Computed values

[r²SCAN] In1 La3 N2 (P6₃/mmc), (11-20) facet: specific surface energy = 0.71 J/m²
[MACE-MPA-0 (machine-learned potential)] Ni7 Zr2 (C2/m), (001) facet, thickness t = 11.9 Å: specific surface energy = 2.16 J/m²
[r²SCAN] ThPd3 (Pm-3m), (110) surface: specific surface energy = 1.39 J/m²
[r²SCAN] Pt1 Ta5 W4 (P4/mmm), (110) facet, thickness t = 6.9 Å: specific surface energy = 2.93 J/m²
[r²SCAN] Li2Ta5Ru3Ir3Al2Sn3 (C2), (40-1) surface (remark: may be polar): specific surface energy = 2.45 J/m²
[r2SCAN+rVV10] tetragonal Na3PS4 (P-421c), (100) surface: specific surface energy = 0.42 J/m²
[r²SCAN] Hg1 Se3 Zn2 (Cc), (33-1) facet: specific surface energy = 0.33 J/m²
[r2SCAN+rVV10] Ga1 Ge2 In1 Te1 (Imma), (103) facet: specific surface energy = 0.73 J/m²
[r2SCAN+rVV10] Bi2 In1 Te1 (P4/mmm), (110) facet: specific surface energy = 0.37 J/m²
[r2SCAN+SOC] Mg1 Pd4 Sn2 (R-3m), (0001) facet, thickness t = 14.5 Å: specific surface energy = 0.72 J/m²
[r²SCAN] B3 Co3 Mn2 Mo1 (Pmma), (201) facet: specific surface energy = 2.97 J/m²
[r²SCAN] Sc8C3N (R-3m), (0001) surface: specific surface energy = 1.31 J/m²
[r2SCAN+rVV10] As1 Mg2 P3 Sn2 (C2), (100) facet, top layer half a layer of P, then MgSn: specific surface energy = 0.96 J/m²
[r²SCAN] ordered In₀.₇₅Al₀.₂₅P (P-43m), (210) facet: specific surface energy = 1.04 J/m²
[r²SCAN] Au8 Sn3 (R-3c), (10-14) facet (remark: perhaps lowered by a distortion): specific surface energy = 0.46 J/m²
[r2SCAN+rVV10] NaAgTe (Pnma), (112) surface: specific surface energy = 0.49 J/m²